Calculated properties

compound, space group, functional, total spin moment per formula unit [μB]
Hg2Pd3K, P6/mmm, r²SCAN, 0.00
cubic LaNaCs2Br6, -, r2SCAN+rVV10, 0.00